## BaFe$_{2}$O$_{9}$PbSr$_{2}$ in P-3m1
SevenNet-l3i5 (machine-learned potential) results
remark: doubtful: the cell and its end members may not have kept one structure
alloy formation enthalpy from the P-3m1 parent compounds Ba$_{3}$Fe$_{2}$PbO$_{9}$ and Sr$_{3}$Fe$_{2}$PbO$_{9}$: 8.904 meV atom⁻¹